First-principles data

* β-tin: GFN1-xTB (tight binding) lowest optical phonon at the zone centre (negative if imaginary) -54.48 cm⁻¹
* CaSnN2 in R-3m: PET-OMat-S (machine-learned potential) lowest optical phonon at the zone centre (negative if imaginary) 53.68 cm⁻¹
* NiAg$_{2}$Al intermetallic in F$\bar{4}$3m, cubic: DFT (r2SCAN) lowest optical phonon at the zone centre (negative if imaginary) 135.6 cm⁻¹
* HfNbC$_{2}$ (hafnium niobium carbide) in I4$_{1}$/amd, tetragonal: PET-OMAD-S (machine-learned potential) lowest optical phonon at the zone centre (negative if imaginary) 159.7 cm⁻¹
* TiWRuAl in F-43m: AM05 lowest optical phonon at the zone centre (negative if imaginary) 58.74 cm⁻¹
* WMoIrPt intermetallic in Pmm2, orthorhombic: DFT (PBEsol) lowest optical phonon at the zone centre (negative if imaginary) 108.3 cm⁻¹, electron-phonon coupling constant λ 0.300, electrons' mean free path at 300 K 9.259 nm
* δ-TiCu: DFT (PBEsol) lowest optical phonon at the zone centre (negative if imaginary) 202.6 cm⁻¹
* In$_{3}$GaSb$_{4}$ (indium gallium antimonide) in P$\bar{4}$3m, cubic: DFT-LDA lowest optical phonon at the zone centre (negative if imaginary) 38.80 cm⁻¹